Ti2Ba3O6 (I4/mmm) | r²SCAN+U | spin polarisation of current 42 %
InYbCsSe3 (Cmcm) | r²SCAN+rVV10 | spin polarisation of current 14 %
CeFeH5 (Immm) | DFT (r2SCAN) | spin polarisation of current -82 %
MnSbF2 (R-3m) | r²SCAN+U+rVV10 | spin polarisation of current 0.0 %
Sr5Ir3O12 (P-62m) | DFT (r2SCAN) | spin polarisation of current -30 %
MnMg14CuO16 (Pmmm) | r²SCAN+U | spin polarisation of current 100 %
RuRh3Sr8O16 (I-4) | DFT (r2SCAN) | spin polarisation of current -89 %
PaHg2Cl5 (I4/mmm) | r²SCAN+rVV10 | spin polarisation of current -45 %
EuSnBr4 (R-3m) | r²SCAN+rVV10 | spin polarisation of current -14 %
UFeKS3 (Cmcm) | DFT (r2SCAN) | spin polarisation of current -100 %